- Rb$_2$InNpO$_6$ (Fm-3m): r²SCAN shifted to the HSE06 gap+SOC 589 nm absorption coefficient due to k-conserving transitions 0.00 per μm, ideal solar conversion efficiency of a 0.5 micron thick PV cell without phonon-assisted absorption 10.8 %
- CrAmCmHfO$_6$ (F-43m): r²SCAN+U shifted to the HSE06 gap 589 nm absorption coefficient due to k-conserving transitions 32 per μm, ideal solar conversion efficiency of a 0.5 micron thick PV cell without phonon-assisted absorption 28.4 %
- MnNbF$_6$ (Fm-3m): r²SCAN+U shifted to the HSE06 gap 589 nm absorption coefficient due to k-conserving transitions 0.00 per μm, ideal solar conversion efficiency of a 0.5 micron thick PV cell without phonon-assisted absorption 0.5 %
- NbPtGa (F-43m): r²SCAN shifted to the HSE06 gap 589 nm absorption coefficient due to k-conserving transitions 28 per μm, ideal solar conversion efficiency of a 0.5 micron thick PV cell without phonon-assisted absorption 31.9 %
- NbMnFeSi (F-43m): r²SCAN shifted to the HSE06 gap 589 nm absorption coefficient due to k-conserving transitions 8.6 per μm, ideal solar conversion efficiency of a 0.5 micron thick PV cell without phonon-assisted absorption 13.4 %
- Cs$_2$PbGeBr$_6$ (Fm-3m): r²SCAN+rVV10 shifted to the HSE06 gap 589 nm absorption coefficient due to k-conserving transitions 6.1 per μm, ideal solar conversion efficiency of a 0.5 micron thick PV cell without phonon-assisted absorption 30.3 %
- Cs2TlCuF6 (Fm-3m): r²SCAN shifted to the HSE06 gap 589 nm absorption coefficient due to k-conserving transitions 16 per μm, ideal solar conversion efficiency of a 0.5 micron thick PV cell without phonon-assisted absorption 28.6 %
- Cs$_2$InTiCl$_6$ (Immm): r²SCAN+U+rVV10 shifted to the HSE06 gap 589 nm absorption coefficient due to k-conserving transitions 0.00 per μm, ideal solar conversion efficiency of a 0.5 micron thick PV cell without phonon-assisted absorption 9.6 %
- Fe$_2$HfGe (Fm-3m): r²SCAN shifted to the HSE06 gap 589 nm absorption coefficient due to k-conserving transitions 9.0 per μm, ideal solar conversion efficiency of a 0.5 micron thick PV cell without phonon-assisted absorption 9.6 %
- LiGdNiGe (F-43m): r²SCAN shifted to the HSE06 gap 589 nm absorption coefficient due to k-conserving transitions 62 per μm, ideal solar conversion efficiency of a 0.5 micron thick PV cell without phonon-assisted absorption 17.5 %
- Cu$_5$MgO$_8$ (F-43m): r²SCAN shifted to the HSE06 gap 589 nm absorption coefficient due to k-conserving transitions 0.00 per μm, ideal solar conversion efficiency of a 0.5 micron thick PV cell without phonon-assisted absorption 13.1 %